RbClO₃ (R3m) by GGA-PBE (remark: the highest polar mode's) → TO phonon wavenumber at the Brillouin zone centre 905 cm⁻¹
SnZrS₃ (Pnma) by r2SCAN0 (remark: the highest polar mode's) → TO phonon wavenumber at the Brillouin zone centre 347 cm⁻¹
zinc-blende GaSb (F4̄3m) by BEEF-vdW → TO phonon wavenumber at the Brillouin zone centre 205 cm⁻¹; vs measured: zone-centre TO phonon = 231 cm⁻¹ (zincblende, 4 K)
ceria (CeO₂) (Fm3̄m) by optB86b-vdW → TO phonon wavenumber at the Brillouin zone centre 275 cm⁻¹; vs measured: zone-centre TO phonon = 274 cm⁻¹ (F1u mode)